| Formula | Space group | Functional | min. optical phonon freq. at Γ (imag. as negative) [cm-1] |
|---|---|---|---|
| Al2PSb | R3m | DFT-r2SCAN | 47.46 |